Crystal & Space group & Theory & Result \\
\hline
SrLa2Se4 & Pnma & r2SCAN+SOC & valence-band spin splitting 0.00 meV; valence-band linear Rashba/Dresselhaus spin-splitting coefficient 0.00 eV Å; conduction-band spin splitting 0.00 meV; SOC-induced spin-splitting parameter α (conduction band) 0.00 eV Å \\
CaSn2P2 & P63/mmc & r2SCAN+SOC & valence-band spin splitting 0.00 meV; valence-band linear Rashba/Dresselhaus spin-splitting coefficient 0.00 eV Å; conduction-band spin splitting 0.00 meV; SOC-induced spin-splitting parameter α (conduction band) 0.00 eV Å \\
MgZn2Br6 & C2/c & r2SCAN+SOC & valence-band spin splitting 0.00 meV; valence-band linear Rashba/Dresselhaus spin-splitting coefficient 0.00 eV Å; conduction-band spin splitting 0.00 meV; SOC-induced spin-splitting parameter α (conduction band) 0.00 eV Å \\
Ag2Mo3O9(SeO3) & P21/c & r2SCAN+SOC & valence-band spin splitting 0.00 meV; valence-band linear Rashba/Dresselhaus spin-splitting coefficient 0.00 eV Å; conduction-band spin splitting 0.00 meV; SOC-induced spin-splitting parameter α (conduction band) 0.00 eV Å \\
K$_{3}$AgS$_{4}$C$_{4}$N$_{4}$ & P2$_{1}$/c & r2SCAN+SOC & valence-band spin splitting 0.00 meV; valence-band linear Rashba/Dresselhaus spin-splitting coefficient 0.00 eV Å; conduction-band spin splitting 0.00 meV; SOC-induced spin-splitting parameter α (conduction band) 0.00 eV Å \\
Cs2Rb4Zn2O5 & C2/m & r2SCAN+SOC & valence-band spin splitting 0.00 meV; valence-band linear Rashba/Dresselhaus spin-splitting coefficient 0.00 eV Å; conduction-band spin splitting 0.00 meV; SOC-induced spin-splitting parameter α (conduction band) 0.00 eV Å \\
Na$_{2}$Nb$_{2}$P$_{6}$O$_{21}$ & P6$_{3}$/m & r2SCAN+SOC & valence-band spin splitting 0.00 meV; valence-band linear Rashba/Dresselhaus spin-splitting coefficient 0.00 eV Å; conduction-band spin splitting 0.00 meV; SOC-induced spin-splitting parameter α (conduction band) 0.00 eV Å \\
PdCaO$_{3}$ & Pnma & r2SCAN+SOC & valence-band spin splitting 0.00 meV; valence-band linear Rashba/Dresselhaus spin-splitting coefficient 0.00 eV Å; conduction-band spin splitting 0.00 meV; SOC-induced spin-splitting parameter α (conduction band) 0.00 eV Å \\
AlAg$_{2}$TlF$_{6}$ & R$\bar{3}$ & r2SCAN+SOC & valence-band spin splitting 0.00 meV; valence-band linear Rashba/Dresselhaus spin-splitting coefficient 0.00 eV Å; conduction-band spin splitting 0.00 meV; SOC-induced spin-splitting parameter α (conduction band) 0.00 eV Å \\
Na2Al2SnO6 & P-31m & r2SCAN+SOC & valence-band spin splitting 0.00 meV; valence-band linear Rashba/Dresselhaus spin-splitting coefficient 0.00 eV Å; conduction-band spin splitting 0.00 meV; SOC-induced spin-splitting parameter α (conduction band) 0.00 eV Å \\
C$_{10}$H$_{6}$Ag$_{2}$N$_{10}$O$_{6}$ & C2/c & r2SCAN+SOC & valence-band spin splitting 0.00 meV; valence-band linear Rashba/Dresselhaus spin-splitting coefficient 0.00 eV Å; conduction-band spin splitting 0.00 meV; SOC-induced spin-splitting parameter α (conduction band) 0.00 eV Å \\
MgCs$_{3}$F$_{5}$ & I4/mcm & r2SCAN+SOC & valence-band spin splitting 0.00 meV; valence-band linear Rashba/Dresselhaus spin-splitting coefficient 0.00 eV Å; conduction-band spin splitting 0.00 meV; SOC-induced spin-splitting parameter α (conduction band) 0.00 eV Å \\
MoN$_{2}$ & P6$_{3}$/mmc & r2SCAN+SOC & valence-band spin splitting 0.00 meV; valence-band linear Rashba/Dresselhaus spin-splitting coefficient 0.00 eV Å; conduction-band spin splitting 0.00 meV; SOC-induced spin-splitting parameter α (conduction band) 0.00 eV Å \\
C$_{10}$H$_{9}$N$_{3}$O$_{4}$ & P$\bar{1}$ & r2SCAN+SOC & valence-band spin splitting 0.00 meV; valence-band linear Rashba/Dresselhaus spin-splitting coefficient 0.00 eV Å; conduction-band spin splitting 0.00 meV; SOC-induced spin-splitting parameter α (conduction band) 0.00 eV Å \\
Hf$_{2}$ON$_{2}$ & P1 & r2SCAN+SOC & valence-band spin splitting 27 meV; conduction-band spin splitting 0.00 meV; SOC-induced spin-splitting parameter α (conduction band) 0.07 eV Å \\
CdHg$_{2}$Se$_{2}$S & Cmc2$_{1}$ & r2SCAN+SOC & valence-band spin splitting 0.00 meV; valence-band linear Rashba/Dresselhaus spin-splitting coefficient 0.12 eV Å; conduction-band spin splitting 0.00 meV; SOC-induced spin-splitting parameter α (conduction band) 0.71 eV Å \\
C$_{8}$H$_{12}$N$_{2}$O$_{5}$ & P$\bar{1}$ & r2SCAN+SOC & valence-band spin splitting 0.00 meV; valence-band linear Rashba/Dresselhaus spin-splitting coefficient 0.00 eV Å; conduction-band spin splitting 0.00 meV; SOC-induced spin-splitting parameter α (conduction band) 0.00 eV Å \\
WCuRbS$_{4}$ & P2$_{1}$/m & r2SCAN+SOC & valence-band spin splitting 0.00 meV; valence-band linear Rashba/Dresselhaus spin-splitting coefficient 0.00 eV Å; conduction-band spin splitting 0.00 meV; SOC-induced spin-splitting parameter α (conduction band) 0.00 eV Å \\
Ba3(VO)2(PO4)4 & P-1 & r2SCAN+SOC & valence-band spin splitting 0.00 meV; valence-band linear Rashba/Dresselhaus spin-splitting coefficient 0.00 eV Å; conduction-band spin splitting 0.00 meV; SOC-induced spin-splitting parameter α (conduction band) 0.00 eV Å \\
MoSe$_{4}$Cl & P$\bar{1}$ & r2SCAN+SOC & valence-band spin splitting 0.00 meV; valence-band linear Rashba/Dresselhaus spin-splitting coefficient 0.00 eV Å; conduction-band spin splitting 0.00 meV; SOC-induced spin-splitting parameter α (conduction band) 0.00 eV Å \\
AlSr$_{2}$NaAs$_{3}$ & C2/m & r2SCAN+SOC & valence-band spin splitting 0.00 meV; valence-band linear Rashba/Dresselhaus spin-splitting coefficient 0.00 eV Å; conduction-band spin splitting 0.00 meV; SOC-induced spin-splitting parameter α (conduction band) 0.00 eV Å \\
TiSc$_{3}$Rb$_{3}$S$_{8}$ & R$\bar{3}$m & r2SCAN+SOC & valence-band spin splitting 0.00 meV; valence-band linear Rashba/Dresselhaus spin-splitting coefficient 0.00 eV Å; conduction-band spin splitting 0.00 meV; SOC-induced spin-splitting parameter α (conduction band) 0.00 eV Å \\
Nb$_{2}$PbO$_{6}$ & R3 & r2SCAN+SOC & valence-band spin splitting 0.00 meV; conduction-band spin splitting 0.00 meV \\
HfRb$_{2}$Br$_{2}$Cl$_{4}$ & I4/mmm & r2SCAN+SOC & valence-band spin splitting 0.00 meV; valence-band linear Rashba/Dresselhaus spin-splitting coefficient 0.00 eV Å; CB split-off energy 0.28 eV; conduction-band spin splitting 0.00 meV; SOC-induced spin-splitting parameter α (conduction band) 0.00 eV Å \\
YCaKCl$_{6}$ & P$\bar{3}$1c & r2SCAN+SOC & valence-band spin splitting 0.00 meV; valence-band linear Rashba/Dresselhaus spin-splitting coefficient 0.00 eV Å; conduction-band spin splitting 0.00 meV; SOC-induced spin-splitting parameter α (conduction band) 0.00 eV Å \\
AuSbS2 & P-1 & r2SCAN+SOC & valence-band spin splitting 0.00 meV; valence-band linear Rashba/Dresselhaus spin-splitting coefficient 0.00 eV Å; conduction-band spin splitting 0.00 meV; SOC-induced spin-splitting parameter α (conduction band) 0.00 eV Å \\
TlNbO(P2O7) & P21/c & r2SCAN+SOC & valence-band spin splitting 0.00 meV; valence-band linear Rashba/Dresselhaus spin-splitting coefficient 0.00 eV Å; conduction-band spin splitting 0.00 meV; SOC-induced spin-splitting parameter α (conduction band) 0.00 eV Å \\
MoNbRbO$_{6}$ & P3 & r2SCAN+SOC & valence-band spin splitting 2 meV; conduction-band spin splitting 45 meV \\
SnPbLi$_{2}$Cl$_{8}$ & P$\bar{1}$ & r2SCAN+SOC & valence-band spin splitting 0.00 meV; valence-band linear Rashba/Dresselhaus spin-splitting coefficient 0.00 eV Å; conduction-band spin splitting 0.00 meV; SOC-induced spin-splitting parameter α (conduction band) 0.00 eV Å \\
MgHgS$_{2}$O$_{8}$ & C2/m & r2SCAN+SOC & valence-band spin splitting 0.00 meV; valence-band linear Rashba/Dresselhaus spin-splitting coefficient 0.00 eV Å; conduction-band spin splitting 0.00 meV; SOC-induced spin-splitting parameter α (conduction band) 0.00 eV Å \\
CuRb$_{2}$Cl$_{5}$ & I4mm & r2SCAN+SOC & valence-band spin splitting 4 meV; valence-band linear Rashba/Dresselhaus spin-splitting coefficient 0.05 eV Å; conduction-band spin splitting 2 meV \\
Li2In2TeS3 & C2 & r2SCAN+SOC & valence-band spin splitting 6 meV; valence-band linear Rashba/Dresselhaus spin-splitting coefficient 0.31 eV Å; conduction-band spin splitting 6 meV; SOC-induced spin-splitting parameter α (conduction band) 0.29 eV Å \\